orthorhombic GeSb2Se2Te2 [Imm2, No. 44] by PBEsol => volume of the unit cell (Z = 2) 399.5 Å³
Cr8O21 [P-1] by r2SCAN => volume of the unit cell 403.4 Å³, number of atoms in the cell 29